Calculated properties

amorphous Al0.405Si0.345Sr0.15Ti0.1O1.65 by r²SCAN (remark: a learned potential made the glass) → per-atom formation energy -3.114 eV per atom
tetragonal MoO2 (100)/LaRh2 (111) interface by r2SCAN+rVV10 → W_sep 2.44 J/m2, shortest film–substrate distance 2.12 Å, CPD 3.21 eV